1. Mg2GeZn2O5 [R3m]: PW91 unit cell volume (hexagonal axes, Z = 3) 396.5 Å³, volume per atom 13.22 Å³
2. Ge5SiN8 [I-4]: PBE unit cell volume (28 atoms) 315.7 Å³, volume per atom 11.28 Å³
3. Mg2YAg intermetallic [F-43m]: LDA unit cell volume 331.0 Å³, number of atoms in the cell 16
4. LuBiSi2O7 [C2]: r2SCAN unit cell volume 290.0 Å³, number of atoms in the cell 22